Calculated properties

When CsBr (Pm-3m) is measured, the longitudinal speed of sound is 2.491 km/s (CsCl type, single crystal, 286 K, Hill average of single-crystal constants, ultrasonic pulse), the transverse speed of sound is 1.393 km/s (CsCl structure, polycrystal, derived from elastic constants and density, VRH average) and the Debye temperature is 148.8 K. We ran rVV10 on CsCl-type cesium bromide and found that its compressional wave velocity vp is 2.69 km s⁻¹, its transverse acoustic velocity is 1.53 km s⁻¹ and its Debye temperature (ΘD) is 149 K.
As measured, V2CAs (P63/mmc) has a Debye temperature of 444 K (211 MAX phase, calorimetric). We ran PBE+U on V2CAs MAX phase and found that its compressional wave velocity vp is 6.27 km s⁻¹, its transverse acoustic velocity is 3.70 km s⁻¹ and its Debye temperature (ΘD) is 521 K.
Experiment gives CrB2 (P6/mmm) a Debye temperature of 690 K (calorimetric, corrected for antiferromagnetic magnon contribution, low-temperature heat capacity). We ran PBE on AlB2-type chromium diboride and found that its compressional wave velocity vp is 9.83 km s⁻¹, its transverse acoustic velocity is 6.00 km s⁻¹ and its Debye temperature (ΘD) is 992 K.